DFT (r2SCAN) predicts that a (010)-oriented surface of Sc3Se (space group Cmcm) (remark: on the second side of (010), with the saddle 0.53 eV below the gas) has a r2SCAN E_act for surface dissociation of NH3 (gas-phase initial state) of 0.00 eV.

DFT (r2SCAN) predicts that a (001)-oriented surface of Sr3MgSn3 (space group Pmmn) (remark: on the second side of (001), N next to Sr, H to Sn and Sr) has a r2SCAN E_act for surface dissociation of NH3 (gas-phase initial state) of 0.41 eV, an activation barrier E_a for NH3(ads) dissociation calculated with the r2SCAN functional of 1.11 eV and a NH3 dissociation TS energy (r2SCAN) of 0.408 eV.